Computed values

| compound | symmetry | case | theory | result |
|---|---|---|---|---|
| NbS3-I | P-1 | neutral S vacancy, site 2i at 0.02 0.62 0.81, S-rich | r²SCAN+rVV10 | energy of formation with atoms fixed at their unrelaxed positions 1.38 eV; change in total magnetic moment 0.0 μ_B |
| wurtzite-stannite Cu₂GeS₄Zn | - | neutral S-site vacancy (VS), 2a site (0, 0.34, 0.87), S-rich conditions | r2SCAN meta-GGA | energy of formation with atoms fixed at their unrelaxed positions 3.21 eV; change in total magnetic moment 0.0 μ_B |
| Mg2SnSiN4 | I-42m | neutral Mg vacancy, Mg-rich | r2SCAN meta-GGA | energy of formation with atoms fixed at their unrelaxed positions 6.89 eV; change in total magnetic moment 2 μ_B |
| WC-type NTa | - | neutral Ta-site vacancy (VTa), in the tantalum-rich limit | r2SCAN meta-GGA | energy of formation with atoms fixed at their unrelaxed positions 4.95 eV |